Compound  Symmetry  Theory  Result
tetragonal ZnIn2S4  No. 122  DFT (PBE)  conventional cell volume (28 atoms) 674.0 Å³
hexagonal delafossite YCuO2  -  DFT (r2SCAN)  conventional cell volume (8 atoms) 122.7 Å³; volume per atom 15.34 Å³
cubic Nb3Ir  No. 223  revPBE  conventional cell volume 139.1 Å³; number of atoms in the cell 8
hexagonal TiRhPd  No. 194  DFT (r2SCAN)  conventional cell volume 88.14 Å³; number of atoms in the cell 6
hexagonal InNbC2  No. 186  PET-MAD-S 1.6+D3(BJ) (machine-learned potential)  conventional cell volume 121.7 Å³; number of atoms in the cell 8; volume per atom 15.21 Å³
cubic Zr6Al2O  No. 225  DFT (r2SCAN)  conventional cell volume 692.3 Å³; number of formula units Z 4
monoclinic BaFe2N2  No. 15  DFT (r2SCAN)  conventional cell volume 313.0 Å³; number of atoms in the cell 20
tetragonal TiNbMo6  No. 123  DFT (PBEsol)  conventional cell volume (Z = 1) 124.2 Å³